Computed values

Crystal, Symmetry, Functional, Remark, Result
CsZnVF₆, Imma, PBE+U, other calculations of this phase find no net moment, magnetic moment per formula unit 2.00 μB
Li₇Mg₇AlP₈, F4̄3m, r2SCANh, -, magnetic moment 0.00 μB per formula unit
BaCdCl4, I41/a, r2SCAN+rVV10, -, total spin moment 0.00 μB/formula unit
ZrWO₅, P2₁/c, r2SCAN+rVV10, -, total spin moment 0.00 μB/formula unit
LiTaO₂, R3m, PBEsol, -, total magnetic moment 0.00 μB per formula unit
NiAs-type MgS, P63/mmc, r2SCAN, -, magnetic moment 0.00 μB/formula unit
MoN₂, P6₃/mmc, r2SCAN, -, magnetic moment per formula unit 0.00 μB
Y₃Fe₂B₂N₃, I4/mmm, vdW-DF2, -, total magnetic moment per formula unit 2.23 μ_B
HfCo2P2, I4/mmm, LDA (VWN), other calculations of this phase find no net moment, magnetic moment per formula unit 0.59 μB
LiBeTaO₄, Pnma, HSE06, -, total magnetic moment per formula unit 0.00 μB
CsK₂MnO₄, I4̄2m, HSE06, other calculations of this phase find no net moment, total magnetic moment per formula unit 2.0 μB
Hf7O13(TeO3), P1, r2SCAN, -, net magnetic moment 0.00 μB per formula unit
CoPd₂, Immm, BEEF-vdW, -, total spin moment 2.65 μB per formula unit
ZnPdF₆, R3̄, r2SCAN, -, total magnetic moment per formula unit 0.00 μ_B
Ag₁₂Cu₄TeBr₁₅, I4̄3m, r2SCAN, -, magnetic moment 1.00 μB per formula unit
L12 FePd3, Pm-3m, AM05, -, total magnetic moment per formula unit 4.22 μ_B